DFT results

compound & symmetry & case & functional & lowest zone-centre optic mode frequency (negative when imaginary) [cm⁻¹] \\
\hline
lead cadmium tin selenide (PbCdSn$_{2}$Se$_{4}$) & C2/m & - & PET-OMat-S (machine-learned potential) & 24.58 \\
Sc$_{3}$Mn$_{2}$Zn intermetallic & P4/mmm & - & MACE-MPA-0 (machine-learned potential) & 90.75 \\
MgCd$_{7}$SSe$_{7}$ & P3m1 & -0.5% biaxial strain in the (0001) plane & PET-OMAD-S+D3(BJ) (machine-learned potential) & 14.54 \\
Sn$_{2}$S$_{2}$SeTe & P3m1 & -1% uniaxial strain along [1-100] & rVV10 & 23.91 \\